At the LDA level, Ba$_2$SrMg$_2$As$_4$ in C2/m (remark: doubtful: it includes the strain energy of another functional's geometry) shows a formation enthalpy of -1.0 eV per atom.
At the r2SCAN level, Mn$_2$ZnC in R3m shows a formation enthalpy of -0.1 eV per atom.
At the r2SCAN level, Nb$_2$ZnIn in P4/mmm shows a formation enthalpy of -0.1 eV per atom.
According to PBEsol, Hf$_3$AuGa$_3$ in C2/m has a formation enthalpy of -0.5 eV per atom.
According to r2SCAN, Y$_2$ScRu$_5$B$_2$ in P4/mbm has a formation enthalpy of -0.5 eV per atom.
At the r2SCAN+rVV10 level, C$_{13}$H$_{14}$N$_4$O$_3$S in P$\bar{1}$ shows a formation enthalpy of -0.2 eV per atom.
At the AM05 level, Ba$_3$SnS$_4$ in Pmm2 shows a formation enthalpy of -1.8 eV per atom.
According to PET-OMat-S+D3(BJ) (machine-learned potential), InGa$_4$P$_4$Sb in Imm2 has a formation enthalpy of -0.3 eV per atom.
According to r2SCAN, Pb$_2$RuBiO$_6$ in Fm$\bar{3}$m has a formation enthalpy of -1.1 eV per atom.
At the PET-OMAD-S (machine-learned potential) level, SrCa$_2$Sb$_2$ in P$\bar{3}$m1 shows a formation enthalpy of -1.0 eV per atom.
According to PBEsol, K$_3$AgC$_4$N$_4$ in R3c has a formation enthalpy of -0.1 eV per atom.
According to r2SCAN+rVV10, CdAlBiTe in R3m has a formation enthalpy of -0.2 eV per atom.
According to PET-MAD-S 1.6 (machine-learned potential), Pt$_2$In$_2$B in Immm has a formation enthalpy of -0.3 eV per atom.
At the r2SCAN+rVV10 level, FrMgI$_3$ in P6$_3$/mmc shows a formation enthalpy of -1.5 eV per atom.
At the r2SCAN level, LaSi$_2$TaO$_8$ in I$\bar{4}$ shows a formation enthalpy of -3.1 eV per atom.
According to PBEsol, In$_2$Ga$_3$As$_4$P in I$\bar{4}$m2 has a formation enthalpy of -0.3 eV per atom.
According to r2SCAN, SrCa5Mg4 in P4/mmm has a formation enthalpy of -0.1 eV per atom.
At the r2SCAN level, ScZr$_2$Cu$_2$ in P4/mbm shows a formation enthalpy of -0.1 eV per atom.
At the HSE06 level, ordered HfTe$_{0.5}$Se$_{0.5}$ in Pmc2$_1$ shows a formation enthalpy of -1.0 eV per atom.
At the r2SCAN+rVV10 level, Na6Li16CaP8 in Fm-3m shows a formation enthalpy of -0.7 eV per atom.
According to r2SCAN, AlSb has a formation enthalpy of -0.3 eV per atom. When it is measured, the formation enthalpy is -50.2 kJ/mol (cubic, 298 K).
At the r2SCAN+U level, KWF$_6$ in Immm shows a formation enthalpy of -2.9 eV per atom. In experiments on KWF6 (phase not stated), the formation enthalpy is -2.881 eV/atom (single crystal).
According to PBE, c-Zr$_3$N$_4$ in I$\bar{4}$3d has a formation enthalpy of -1.5 eV per atom.
At the vdW-DF-C09 level, TaVGe in Fmmm (remark: doubtful: it includes the strain energy of another functional's geometry) shows a formation enthalpy of -0.2 eV per atom.